First-principles data

Task: estimate the DFT (r2SCAN) result for Sr2PbTiO6 in P21/c.
Answer: energy separation to the next conduction band at the CBM 0.84 eV, closest approach in energy of the top valence band to the next lower band around the VBM 0.04 eV, mh* along the lightest direction 1.03 m0, splitting between the spin-up and spin-down valence band maxima 0.00 eV and energy separation to the next band at the valence band maximum 0.07 eV

Task: estimate the DFT (r2SCAN) result for KSbO(OH)4 in P4/m.
Answer: energy separation to the next conduction band at the CBM 2.43 eV, closest approach in energy of the top valence band to the next lower band around the VBM 0.00 eV, mh* along the lightest direction 2.06 m0, maximum eigenvalue of the hole effective-mass tensor 26.87 m0, splitting between the spin-up and spin-down valence band maxima 0.00 eV and energy separation to the next band at the valence band maximum 0.15 eV